First-principles data

DFT (r2SCAN) predicts that orthorhombic VAs (vanadium arsenide) in Cmcm, no. 63 has a Néel temperature TN of 263 K, a T_MFA of 362 K, a Weiss constant θ of -113 K, a bandwidth of spin-wave excitations of 276 meV and a fastest spin-wave speed of 57 km s⁻¹.

HSE06 + SOC gives electrons in Ba3Zr2S7 in I4/mmm an absolute Seebeck coefficient S(T = 300 K) at doping level N = 1e+18 cm⁻³ of -424 μV K⁻¹, an absolute Seebeck coefficient S(T = 300 K) at doping level N = 1e+19 cm⁻³ of -230 μV K⁻¹ and an absolute Seebeck coefficient S(T = 300 K) at doping level N = 1e+20 cm⁻³ of -79 μV K⁻¹.

DFT (r2SCAN) gives rhombohedral Ca₃Au₄ in R3̄, no. 148 a Drude plasma energy ħΩ_p of 3.54 eV, an RMS Fermi velocity of 5.53 ×10⁵ m/s, a product of resistivity and mean free path of 22.8 ×10⁻¹⁶ Ω m², a smallest principal plasma frequency of 3.45 eV, a ħω_p (max) of 3.73 eV and a ρ × λ (best axis) of 20.3 ×10⁻¹⁶ Ω m².

hybrid DFT (HSE06) predicts that orthorhombic Sr₃CoNbO₇ in Aea2, no. 41 has a ΔHf of -2.63 eV atom⁻¹.